Simulation summary

Ca<sub>2</sub>MgRu<sub>2</sub> (Immm) was studied in HSE06, where its unit-cell volume (10 atoms) equals 218.8 Å³.
Within r2SCAN, NbVO2 (Cmmm) is found to have a unit-cell volume of 274.1 Å³ and a number of atoms in the cell of 24.